First-principles data

Gd2OsB6 [Pbam, No. 55] by r²SCAN -> enthalpy of formation -0.6 eV atom⁻¹
Ni4Zn3Ge5 [P-43m, No. 215] by GGA-PBEsol -> enthalpy of formation -0.2 eV atom⁻¹